{"compound": "YNiGe3", "space_group": "Cmmm", "method": "r2SCAN", "unit cell volume [Å³]": 357.4, "number of atoms in the cell": 20}
{"compound": "CSi₃", "space_group": "P2/m, monoclinic", "method": "PBEsol", "volume of the unit cell [Å³]": 117.8, "number of formula units Z": 2}